1. SbAsF8 [P21/m], 121Sb Mössbauer spectrum: r2SCAN+rVV10 Sb Mössbauer isomer shift with respect to InSb 9.69 mm/s, signed quadrupole coupling constant (QCC) of Sb -3.22 mm/s, Vzz(Sb) 7.34 ×10²¹ V/m², asymmetry parameter η of the Sb EFG tensor 0.52
2. barium lanthanum platinum antimonide BaLaPt2Sb2 [P-3m1, trigonal], antimony-121 Mössbauer spectra: r2SCAN+rVV10 Sb Mössbauer isomer shift with respect to InSb 1.75 mm/s, signed quadrupole coupling constant (QCC) of Sb 8.25 mm/s, Vzz(Sb) -18.8 ×10²¹ V/m², asymmetry parameter η of the Sb EFG tensor 0.00
3. Li3PrSb2 [P-3m1], 121Sb Mössbauer spectrum: r²SCAN Sb Mössbauer isomer shift with respect to InSb 1.56 mm/s, signed quadrupole coupling constant (QCC) of Sb -0.43 mm/s, Vzz(Sb) 0.99 ×10²¹ V/m², asymmetry parameter η of the Sb EFG tensor 0.00
4. zirconium aluminum antimonide Zr10Al3Sb3 [P-62m, hexagonal], antimony-121 Mössbauer spectra: r²SCAN Sb Mössbauer isomer shift with respect to InSb 2.17 mm/s, signed quadrupole coupling constant (QCC) of Sb -4.60 mm/s, Vzz(Sb) 10.5 ×10²¹ V/m², asymmetry parameter η of the Sb EFG tensor 0.93
5. Rh2SbTe2 [P63/mmc], 121Sb Mössbauer spectrum: r2SCAN+rVV10 Sb Mössbauer isomer shift with respect to InSb 0.80 mm/s, signed quadrupole coupling constant (QCC) of Sb -7.27 mm/s, Vzz(Sb) 16.6 ×10²¹ V/m², asymmetry parameter η of the Sb EFG tensor 0.00